Computed values

* Ti8C5 (R-3m): r2SCAN vibrational entropy at 50 K 4 J/(mol K), vibrational entropy at 100 K 30 J/(mol K), vibrational entropy at 200 K 116 J/(mol K), vibrational entropy at 298 K 199 J/(mol K), vibrational entropy at 600 K 390 J/(mol K), vibrational entropy at 1000 K 546 J/(mol K)
* GaInS3 (P6_1): r2SCAN vibrational entropy at 50 K 18.5 J/(mol K), vibrational entropy at 100 K 51.5 J/(mol K), vibrational entropy at 200 K 109.5 J/(mol K), vibrational entropy at 298 K 152.0 J/(mol K), vibrational entropy at 600 K 234.5 J/(mol K), vibrational entropy at 1000 K 297.0 J/(mol K)
* ZrRuIrGa (F-43m): r2SCAN vibrational entropy at 50 K 8.8 J/(mol K), vibrational entropy at 100 K 38.4 J/(mol K), vibrational entropy at 200 K 91.6 J/(mol K), vibrational entropy at 298 K 128.0 J/(mol K), vibrational entropy at 600 K 195.6 J/(mol K), vibrational entropy at 1000 K 246.0 J/(mol K)
* RhNiAg2F8 (P2/m): r²SCAN+U vibrational entropy at 50 K 43 J/(mol K), vibrational entropy at 100 K 114 J/(mol K), vibrational entropy at 200 K 241 J/(mol K), vibrational entropy at 298 K 337 J/(mol K), vibrational entropy at 600 K 530 J/(mol K), vibrational entropy at 1000 K 680 J/(mol K)
* CuCoPdO4 (Imma): r²SCAN+U vibrational entropy at 50 K 5.6 J/(mol K), vibrational entropy at 100 K 24.5 J/(mol K), vibrational entropy at 200 K 71.4 J/(mol K), vibrational entropy at 298 K 116.9 J/(mol K), vibrational entropy at 600 K 219.1 J/(mol K), vibrational entropy at 1000 K 303.8 J/(mol K)
* LaPdSbO6 (P312): r2SCAN vibrational entropy at 50 K 13.5 J/(mol K), vibrational entropy at 100 K 45.9 J/(mol K), vibrational entropy at 200 K 113.4 J/(mol K), vibrational entropy at 298 K 173.7 J/(mol K), vibrational entropy at 600 K 306.9 J/(mol K), vibrational entropy at 1000 K 415.8 J/(mol K)
* sodium hexafluoroplatinate (Na2PtF6) (P321): r2SCAN vibrational entropy at 50 K 28.8 J/(mol K), vibrational entropy at 100 K 77.4 J/(mol K), vibrational entropy at 200 K 168.3 J/(mol K), vibrational entropy at 298 K 238.5 J/(mol K), vibrational entropy at 600 K 379.8 J/(mol K), vibrational entropy at 1000 K 491.4 J/(mol K)
* manganese orthogermanate (Mn2GeO4) (Pbam): r²SCAN+U vibrational entropy at 50 K 4.9 J/(mol K), vibrational entropy at 100 K 25.9 J/(mol K), vibrational entropy at 200 K 79.8 J/(mol K), vibrational entropy at 298 K 128.8 J/(mol K), vibrational entropy at 600 K 234.5 J/(mol K), vibrational entropy at 1000 K 319.9 J/(mol K)